AgPdYCa (F-43m) by OFR2 -> cell volume (16 atoms) 352.3 Å³, volume per atom 22.02 Å³
LaNi2B2C (lanthanum nickel borocarbide) (I4/mmm) by SevenNet-0 (machine-learned potential) -> cell volume 141.5 Å³, number of formula units Z 2
Cd2Na2RbF7 (I4/mmm) by r2SCAN -> cell volume 371.3 Å³, number of formula units Z 2
TlOsO3 (R-3) by PBEsol -> cell volume (hexagonal axes) 492.2 Å³, number of formula units Z 6, volume per atom 16.41 Å³
CdGa2S4 (cadmium thiogallate) (Fd-3m) by PBEsol -> cell volume 1114 Å³, number of formula units Z 8, volume per atom 19.89 Å³
In2CuAuSe4 (I-4) by HISS+SOC -> cell volume (16 atoms) 411.0 Å³
WC (P63mc) by PBE -> cell volume (4 atoms) 50.69 Å³, volume per atom 12.67 Å³
Zr5N6F2 (R-3m) by r2SCAN+rVV10 -> cell volume (hexagonal axes) 467.6 Å³, number of formula units Z 3